r2SCAN meta-GGA run on CaY2Ag2Al7 (R-3m) finished: mean Bader charge on calcium atoms = 1.39 e, mean Bader charge on yttrium atoms = 1.42 e, mean Bader charge on silver atoms = -1.39 e, mean Bader charge on aluminum atoms = -0.21 e
r2SCAN meta-GGA run on Ta3Mo2B6 (Cmmm) finished: mean Bader charge on tantalum atoms = 1.42 e, mean Bader charge on molybdenum atoms = 0.54 e, mean Bader charge on boron atoms = -0.89 e
r2SCAN meta-GGA run on Co2Pd5Pt4 (#10) finished: mean Bader charge on cobalt atoms = 0.61 e, mean Bader charge on palladium atoms = 0.04 e, mean Bader charge on platinum atoms = -0.35 e
r2SCAN meta-GGA run on Zr2TlC (P63/mmc) finished: mean Bader charge on zirconium atoms = 1.63 e, mean Bader charge on thallium atoms = -1.00 e, mean Bader charge on carbon atoms = -2.26 e
r2SCAN meta-GGA run on Ta5Ga2C3 (R-3m) finished: mean Bader charge on tantalum atoms = 1.45 e, mean Bader charge on gallium atoms = -0.64 e, mean Bader charge on carbon atoms = -1.99 e
r2SCAN+rVV10 run on C14H10CuO4 (#14) finished: mean Bader charge on copper atoms = 1.20 e, mean Bader charge on hydrogen atoms = 0.07 e, mean Bader charge on carbon atoms = 0.20 e, mean Bader charge on oxygen atoms = -1.17 e
r2SCAN meta-GGA run on Sc4Al3Si (Pmm2) finished: mean Bader charge on scandium atoms = 1.44 e, mean Bader charge on aluminum atoms = -1.08 e, mean Bader charge on silicon atoms = -2.50 e
r2SCAN meta-GGA run on Rb3InSi5O12(OH)2 (Cc) finished: mean Bader charge on rubidium atoms = 0.89 e, mean Bader charge on indium atoms = 2.08 e, mean Bader charge on hydrogen atoms = 0.61 e, mean Bader charge on silicon atoms = 3.33 e, mean Bader charge on oxygen atoms = -1.62 e
r2SCAN meta-GGA run on Sc2CuSi3 (#69) finished: mean Bader charge on scandium atoms = 1.55 e, mean Bader charge on copper atoms = -0.88 e, mean Bader charge on silicon atoms = -0.74 e
r2SCAN meta-GGA run on Rb2LiLa(BO3)2 (#14) finished: mean Bader charge on rubidium atoms = 0.87 e, mean Bader charge on lithium atoms = 0.89 e, mean Bader charge on lanthanum atoms = 2.19 e, mean Bader charge on boron atoms = 2.38 e, mean Bader charge on oxygen atoms = -1.60 e
r2SCAN meta-GGA run on CaAs2O6 (P-31m) finished: mean Bader charge on calcium atoms = 1.69 e, mean Bader charge on arsenic atoms = 2.88 e, mean Bader charge on oxygen atoms = -1.24 e
r2SCAN meta-GGA run on Y5Ir2Sb (#140) finished: mean Bader charge on yttrium atoms = 1.46 e, mean Bader charge on iridium atoms = -2.61 e, mean Bader charge on antimony atoms = -2.11 e
r2SCAN+rVV10 run on KAgCu2Te2 (#12) finished: mean Bader charge on potassium atoms = 0.80 e, mean Bader charge on silver atoms = 0.08 e, mean Bader charge on copper atoms = 0.18 e, mean Bader charge on tellurium atoms = -0.62 e
r2SCAN meta-GGA run on MgPd3 (Fm-3m) finished: mean Bader charge on magnesium atoms = 1.60 e, mean Bader charge on palladium atoms = -0.53 e
r2SCAN+rVV10 run on BaRhBi2 (#63) finished: mean Bader charge on barium atoms = 1.27 e, mean Bader charge on rhodium atoms = -0.73 e, mean Bader charge on bismuth atoms = -0.27 e
r2SCAN+rVV10 run on RhBi3 (#204) finished: mean Bader charge on rhodium atoms = -0.56 e, mean Bader charge on bismuth atoms = 0.19 e
r2SCAN+rVV10 run on C24H20BCs (cesium tetraphenylborate) (#121) finished: mean Bader charge on cesium atoms = 0.83 e, mean Bader charge on boron atoms = 1.98 e, mean Bader charge on carbon atoms = -0.15 e, mean Bader charge on hydrogen atoms = 0.04 e
r2SCAN meta-GGA run on Co7Al12 (#2) finished: mean Bader charge on cobalt atoms = -2.87 e, mean Bader charge on aluminum atoms = 1.67 e
r2SCAN meta-GGA run on ScTaFeRu (#99) finished: mean Bader charge on scandium atoms = 1.47 e, mean Bader charge on tantalum atoms = 1.07 e, mean Bader charge on iron atoms = -1.07 e, mean Bader charge on ruthenium atoms = -1.48 e
r2SCAN meta-GGA run on BaPt2Cd4 (#136) finished: mean Bader charge on barium atoms = 1.32 e, mean Bader charge on platinum atoms = -1.12 e, mean Bader charge on cadmium atoms = 0.23 e
r2SCAN+rVV10 run on SmHoNCl3 (C2/m) finished: mean Bader charge on samarium atoms = 2.04 e, mean Bader charge on holmium atoms = 1.99 e, mean Bader charge on nitrogen atoms = -1.77 e, mean Bader charge on chlorine atoms = -0.75 e
r2SCAN+rVV10 run on CoNb2Se4S2 (#12) finished: mean Bader charge on cobalt atoms = 0.55 e, mean Bader charge on niobium atoms = 1.71 e, mean Bader charge on selenium atoms = -0.61 e, mean Bader charge on sulfur atoms = -0.77 e
r2SCAN+rVV10 run on elpasolite Cs2LiLaCl6 (Fm-3m) finished: mean Bader charge on cesium atoms = 0.88 e, mean Bader charge on lithium atoms = 0.92 e, mean Bader charge on lanthanum atoms = 2.08 e, mean Bader charge on chlorine atoms = -0.79 e
r2SCAN meta-GGA run on Ba (Fm-3m) finished: mean Bader charge on barium atoms = 0.00 e
r2SCAN meta-GGA run on K2Po(OH)6 (#148) finished: mean Bader charge on potassium atoms = 0.87 e, mean Bader charge on polonium atoms = 2.43 e, mean Bader charge on oxygen atoms = -1.29 e, mean Bader charge on hydrogen atoms = 0.59 e
r2SCAN meta-GGA run on RbCaGaF6 (#74) finished: mean Bader charge on rubidium atoms = 0.93 e, mean Bader charge on calcium atoms = 1.70 e, mean Bader charge on gallium atoms = 2.20 e, mean Bader charge on fluorine atoms = -0.80 e
r2SCAN+rVV10 run on K2Hg3Ge2S8 (C2) finished: mean Bader charge on potassium atoms = 0.84 e, mean Bader charge on mercury atoms = 0.57 e, mean Bader charge on germanium atoms = 1.44 e, mean Bader charge on sulfur atoms = -0.78 e
r2SCAN meta-GGA run on MgNb3Se6 (P6322) finished: mean Bader charge on magnesium atoms = 1.69 e, mean Bader charge on niobium atoms = 1.43 e, mean Bader charge on selenium atoms = -0.99 e
r2SCAN meta-GGA run on BaMgO2 (P4/nmm) finished: mean Bader charge on barium atoms = 1.48 e, mean Bader charge on magnesium atoms = 1.73 e, mean Bader charge on oxygen atoms = -1.61 e
r2SCAN meta-GGA run on Ti3FeNi2 (#123) finished: mean Bader charge on titanium atoms = 1.28 e, mean Bader charge on iron atoms = -1.24 e, mean Bader charge on nickel atoms = -1.30 e
r2SCAN meta-GGA run on LaBN2 (R-3c) finished: mean Bader charge on lanthanum atoms = 1.96 e, mean Bader charge on boron atoms = 2.22 e, mean Bader charge on nitrogen atoms = -2.09 e
r2SCAN meta-GGA run on Th2Ni17-type Y2Zn17 finished: mean Bader charge on yttrium atoms = 1.62 e, mean Bader charge on zinc atoms = -0.19 e